Crystal & Symmetry & Functional & Result \\
\hline
cubic Zr(BH4)4 & P-43m & r²SCAN+rVV10 shifted to the HSE06 gap & photon energy at which the direct absorption coefficient reaches 10 μm⁻¹ 6.68 eV; direct absorption coefficient at 589 nm 0.00 per μm; theoretical maximum power conversion efficiency of a 0.5 μm thick solar cell from direct absorption 0.0 % \\
Suzuki-type Na6CdCl8 & - & r²SCAN shifted to the HSE06 gap & photon energy at which the direct absorption coefficient reaches 10 μm⁻¹ 6.52 eV; direct absorption coefficient at 589 nm 0.00 per μm; theoretical maximum power conversion efficiency of a 0.5 μm thick solar cell from direct absorption 0.0 % \\
cubic Cs2PdF6 & Fm-3m & r²SCAN shifted to the HSE06 gap & photon energy at which the direct absorption coefficient reaches 10 μm⁻¹ 6.36 eV; direct absorption coefficient at 589 nm 0.00 per μm; theoretical maximum power conversion efficiency of a 0.5 μm thick solar cell from direct absorption 0.0 % \\
cubic Rb2UTaO6 & Fm-3m & r²SCAN+U shifted to the HSE06 gap & photon energy at which the direct absorption coefficient reaches 10 μm⁻¹ 4.79 eV; direct absorption coefficient at 589 nm 0.00 per μm; theoretical maximum power conversion efficiency of a 0.5 μm thick solar cell from direct absorption 0.0 % \\
cubic Sc2(CO3)3 & I2_13 & r²SCAN shifted to the HSE06 gap & photon energy at which the direct absorption coefficient reaches 10 μm⁻¹ 6.61 eV; direct absorption coefficient at 589 nm 0.00 per μm; theoretical maximum power conversion efficiency of a 0.5 μm thick solar cell from direct absorption 0.0 % \\
cubic Rb2KScH6 & Fm-3m & r²SCAN shifted to the HSE06 gap & photon energy at which the direct absorption coefficient reaches 10 μm⁻¹ 4.42 eV; direct absorption coefficient at 589 nm 0.00 per μm; theoretical maximum power conversion efficiency of a 0.5 μm thick solar cell from direct absorption 0.0 % \\
monoclinic Rb3Ca2RhO6 & C2/m & r²SCAN shifted to the HSE06 gap & photon energy at which the direct absorption coefficient reaches 10 μm⁻¹ 1.74 eV; theoretical maximum power conversion efficiency of a 0.5 μm thick solar cell from direct absorption 17.0 % \\
cubic Cs2AgPuCl6 & Fm-3m & r²SCAN+rVV10 shifted to the HSE06 gap & photon energy at which the direct absorption coefficient reaches 10 μm⁻¹ 4.86 eV; direct absorption coefficient at 589 nm 0.00 per μm \\
cubic Y3ScO6 & Ia-3 & r²SCAN shifted to the HSE06 gap & photon energy at which the direct absorption coefficient reaches 10 μm⁻¹ 6.18 eV; direct absorption coefficient at 589 nm 0.00 per μm; theoretical maximum power conversion efficiency of a 0.5 μm thick solar cell from direct absorption 0.0 % \\
Fr2LiMoF6 & Fm-3m & r²SCAN+U shifted to the HSE06 gap & photon energy at which the direct absorption coefficient reaches 10 μm⁻¹ 7.82 eV; direct absorption coefficient at 589 nm 0.00 per μm; theoretical maximum power conversion efficiency of a 0.5 μm thick solar cell from direct absorption 0.0 % \\
triclinic ZnMn3O10 & P1 & r²SCAN+U+rVV10 shifted to the HSE06 gap & photon energy at which the direct absorption coefficient reaches 10 μm⁻¹ 4.11 eV; direct absorption coefficient at 589 nm 0.00 per μm \\
cation-ordered rock-salt Li3NbO4 & - & r²SCAN shifted to the HSE06 gap & photon energy at which the direct absorption coefficient reaches 10 μm⁻¹ 5.87 eV; direct absorption coefficient at 589 nm 0.00 per μm; theoretical maximum power conversion efficiency of a 0.5 μm thick solar cell from direct absorption 0.0 % \\
orthorhombic TcOF3 & P2_12_12_1 & r²SCAN shifted to the HSE06 gap & photon energy at which the direct absorption coefficient reaches 10 μm⁻¹ 1.65 eV; theoretical maximum power conversion efficiency of a 0.5 μm thick solar cell from direct absorption 30.7 % \\
cubic GaUF6 & Fm-3m & r²SCAN+U shifted to the HSE06 gap & photon energy at which the direct absorption coefficient reaches 10 μm⁻¹ 3.68 eV; direct absorption coefficient at 589 nm 0.00 per μm; theoretical maximum power conversion efficiency of a 0.5 μm thick solar cell from direct absorption 0.9 % \\
orthorhombic ordered Cs0.5Rb0.5Au & Amm2 & r²SCAN shifted to the HSE06 gap & photon energy at which the direct absorption coefficient reaches 10 μm⁻¹ 1.29 eV; direct absorption coefficient at 589 nm 27 per μm; theoretical maximum power conversion efficiency of a 0.5 μm thick solar cell from direct absorption 4.6 % \\
monoclinic Na2ThPuN4 & P2/m & r²SCAN shifted to the HSE06 gap & photon energy at which the direct absorption coefficient reaches 10 μm⁻¹ 1.59 eV; theoretical maximum power conversion efficiency of a 0.5 μm thick solar cell from direct absorption 26.2 % \\
cubic spinel CaFe2O4 & - & r²SCAN+U shifted to the HSE06 gap & photon energy at which the direct absorption coefficient reaches 10 μm⁻¹ 3.60 eV; direct absorption coefficient at 589 nm 0.00 per μm; theoretical maximum power conversion efficiency of a 0.5 μm thick solar cell from direct absorption 1.4 % \\
LuInF6 & Fm-3m & r²SCAN shifted to the HSE06 gap & photon energy at which the direct absorption coefficient reaches 10 μm⁻¹ 9.09 eV; direct absorption coefficient at 589 nm 0.00 per μm; theoretical maximum power conversion efficiency of a 0.5 μm thick solar cell from direct absorption 0.0 % \\